With r2SCAN, we obtain for Zr2O (space group Pnnm) an elastic constant C44 of 109 GPa, an elastic constant C55 of 105 GPa and an elastic constant C66 of 96.6 GPa. Calculations on Y2AsS (space group R-3m) with r2SCAN yield a K_0 of 88 GPa. With r2SCAN, we obtain for Rh9MnTi2 (space group P4/mmm) a plasma frequency of 3.87 eV, an rms band velocity at the Fermi level of 2.98 ×10⁵ m/s, a ρ_0 × λ of 11.4 ×10⁻¹⁶ Ω m², a minimum unscreened plasma frequency of 3.84 eV, a highest plasma frequency ω_p in any direction of 3.89 eV and a ρλ product along the best axis of 11.3 ×10⁻¹⁶ Ω m². Calculations on Bi2LaO4Cl (space group P4/mmm) with r2SCAN (remark: without LO-TO splitting) yield a highest optical phonon frequency at Γ of 517 cm-1.